DFT results

* ZnMgLa2Se5 [#36]: r2SCAN meta-GGA electron density of states mass 0.98 m_e, effective density of conduction states at 300 K 2.4e+19 per cm³, distance to the next conduction band 0.36 eV, hole mass 0.77 m_e, hole density of states mass 0.83 m_e, effective density of valence states at 300 K 1.9e+19 per cm³
* C14H12BrNO [P21]: r2SCAN+rVV10 electron density of states mass 4.7 m_e, effective density of conduction states at 300 K 2.6e+20 per cm³, distance to the next conduction band 0.00 eV, hole mass 5.1 m_e, hole density of states mass 4.4 m_e, effective density of valence states at 300 K 2.3e+20 per cm³
* MgFe4P4O16 [#6]: r2SCAN+U electron density of states mass 13 m_e, effective density of conduction states at 300 K 1.2e+21 per cm³, distance to the next conduction band of its spin 0.06 eV, distance to the conduction bottom of the other spin 2.25 eV, hole density of states mass 17 m_e, effective density of valence states at 300 K 1.8e+21 per cm³
* Li5AlO4 [Pmmn]: r2SCAN meta-GGA electron density of states mass 0.59 m_e, effective density of conduction states at 300 K 1.1e+19 per cm³, distance to the next conduction band 0.91 eV, hole mass 5.2 m_e, hole density of states mass 11 m_e, effective density of valence states at 300 K 9.5e+20 per cm³
* Ba2SiTe4 [#11]: r2SCAN+rVV10 electron density of states mass 1.2 m_e, effective density of conduction states at 300 K 3.2e+19 per cm³, distance to the next conduction band 0.28 eV, hole mass 0.50 m_e, hole density of states mass 1.1 m_e, effective density of valence states at 300 K 2.7e+19 per cm³
* La5Si3O13 [#176]: r2SCAN meta-GGA electron density of states mass 2.0 m_e, effective density of conduction states at 300 K 7.1e+19 per cm³, distance to the next conduction band of its spin 0.02 eV, hole mass 6.3 m_e, hole density of states mass 6.6 m_e, effective density of valence states at 300 K 4.3e+20 per cm³
* MnCmGe2O7 [Cmme]: r2SCAN+U electron density of states mass 4.9 m_e, effective density of conduction states at 300 K 2.8e+20 per cm³, distance to the next conduction band of its spin 0.00 eV, hole mass 4.5 m_e, hole density of states mass 4.2 m_e, effective density of valence states at 300 K 2.2e+20 per cm³
* RaSiO3 [#19]: r2SCAN meta-GGA electron density of states mass 0.38 m_e, effective density of conduction states at 300 K 6e+18 per cm³, distance to the next conduction band 1.30 eV, hole mass 5.5 m_e, hole density of states mass 8.1 m_e, effective density of valence states at 300 K 5.8e+20 per cm³
* ReWScBa4O12 [#160]: r2SCAN meta-GGA electron density of states mass 8.9 m_e, effective density of conduction states at 300 K 6.7e+20 per cm³, distance to the next conduction band 0.11 eV, hole mass 4.3 m_e, hole density of states mass 8.3 m_e, effective density of valence states at 300 K 6e+20 per cm³
* Cu2O [#227]: r2SCAN meta-GGA electron density of states mass 1.1 m_e, effective density of conduction states at 300 K 2.7e+19 per cm³, distance to the next conduction band 3.16 eV, hole mass 1.7 m_e, hole density of states mass 3.3 m_e, effective density of valence states at 300 K 1.5e+20 per cm³ [expt.: Cu2O (phase not stated): hole mass = 0.69 m_e (Γ7+ valence band)]
* NaMnI3 [P21/m]: r2SCAN+U+rVV10 electron density of states mass 3.6 m_e, effective density of conduction states at 300 K 1.7e+20 per cm³, distance to the next conduction band of its spin 0.17 eV, hole mass 4.2 m_e, hole density of states mass 8.8 m_e, effective density of valence states at 300 K 6.5e+20 per cm³
* UAg2Tl2S4 [#12]: r2SCAN meta-GGA electron density of states mass 2.6 m_e, effective density of conduction states at 300 K 1e+20 per cm³, distance to the next conduction band of its spin 0.10 eV, distance to the conduction bottom of the other spin 0.18 eV, hole mass 3.2 m_e, hole density of states mass 3.2 m_e